crystal, space group, case, method, remark, result
BaSrGa4O8, F-43m, -, r2SCAN+D4, -, mean electronic dielectric constant ε_∞ 3.974; polarization-averaged long-wavelength refractive index 1.994; birefringence (n_e − n_o) 0.000
GeO3Zn, Amm2, uniaxially strained by +2.4% along [010], LDA, -, mean electronic dielectric constant ε_∞ 3.415; polarization-averaged long-wavelength refractive index 1.848
In5ScN6, P31m, -, AK13, -, mean electronic dielectric constant ε_∞ 6.390; polarization-averaged long-wavelength refractive index 2.528
ClCsI2, R-3m, -, r2SCAN, -, mean electronic dielectric constant ε_∞ 4.263; polarization-averaged long-wavelength refractive index 2.065
BaO6SnSrTi, F-43m, -, PBEsol, -, mean electronic dielectric constant ε_∞ 5.126; polarization-averaged long-wavelength refractive index 2.264; birefringence (n_e − n_o) 0.000
ordered BeZn0.5Cd0.5Se2, I-4, -, PBEsol, -, mean electronic dielectric constant ε_∞ 6.863; polarization-averaged long-wavelength refractive index 2.620; birefringence (n_e − n_o) -0.073
SiC2N4, Pn-3m, at 4 GPa, HLE16, -, mean electronic dielectric constant ε_∞ 2.339; polarization-averaged long-wavelength refractive index 1.529; birefringence (n_e − n_o) 0.000
ordered In2Si0.5Ge1.5O7, P1, -, PBEsol, -, mean electronic dielectric constant ε_∞ 3.921; polarization-averaged long-wavelength refractive index 1.980
Na3Ba2CaP2Bi, Amm2, -, PBEsol, doubtful, mean electronic dielectric constant ε_∞ 9.899; polarization-averaged long-wavelength refractive index 3.146
CdSnO3, R32, -, PBEsol, doubtful, mean electronic dielectric constant ε_∞ 5.377; polarization-averaged long-wavelength refractive index 2.319
GaNa3O8P2, C2/m, keeping the Na3InP2O8 lattice, r2SCAN+D3(BJ)-ATM, -, mean electronic dielectric constant ε_∞ 2.615; polarization-averaged long-wavelength refractive index 1.617